{"formula": "Au₃Na₂CsSb₂", "sg": "R3̄m", "xc": "r²SCAN+SOC", "spin splitting ΔEVB [meV]": 0.00, "α (VB spin splitting) [eV Å]": 0.00, "spin-orbit-induced spin splitting in the conduction band [meV]": 0.00, "spin-splitting parameter α of the conduction band [eV Å]": 0.00}
{"formula": "PbCa₂TeO₆", "sg": "R3", "xc": "r²SCAN+SOC", "spin splitting ΔEVB [meV]": 3, "spin-orbit-induced spin splitting in the conduction band [meV]": 14, "spin-splitting parameter α of the conduction band [eV Å]": 0.26}
{"formula": "AsS₅F", "sg": "P1", "xc": "r²SCAN+SOC", "spin splitting ΔEVB [meV]": 0.00, "α (VB spin splitting) [eV Å]": 0.12, "spin-orbit-induced spin splitting in the conduction band [meV]": 0.00}
{"formula": "MgZnTe2", "sg": "Pmn21", "xc": "r²SCAN+SOC", "spin splitting ΔEVB [meV]": 0.00, "α (VB spin splitting) [eV Å]": 0.12, "spin-orbit-induced spin splitting in the conduction band [meV]": 0.00, "spin-splitting parameter α of the conduction band [eV Å]": 0.16}
{"formula": "GaAuAg₂F₆", "sg": "C2/m", "xc": "r²SCAN+SOC", "spin splitting ΔEVB [meV]": 0.00, "α (VB spin splitting) [eV Å]": 0.00, "spin-orbit-induced spin splitting in the conduction band [meV]": 0.00, "spin-splitting parameter α of the conduction band [eV Å]": 0.00}
{"formula": "Ag4Mo5O17", "sg": "P-1", "xc": "r²SCAN+SOC", "spin splitting ΔEVB [meV]": 0.00, "α (VB spin splitting) [eV Å]": 0.00, "spin-orbit-induced spin splitting in the conduction band [meV]": 0.00, "spin-splitting parameter α of the conduction band [eV Å]": 0.00}
{"formula": "Ca3AsP", "sg": "C2/c", "xc": "r²SCAN+SOC", "spin splitting ΔEVB [meV]": 0.00, "α (VB spin splitting) [eV Å]": 0.00, "spin-orbit-induced spin splitting in the conduction band [meV]": 0.00, "spin-splitting parameter α of the conduction band [eV Å]": 0.00}
{"formula": "C₅H₈AgBrN₂", "sg": "C2/m", "xc": "r²SCAN+SOC", "spin splitting ΔEVB [meV]": 0.00, "α (VB spin splitting) [eV Å]": 0.00, "spin-orbit-induced spin splitting in the conduction band [meV]": 0.00, "spin-splitting parameter α of the conduction band [eV Å]": 0.00}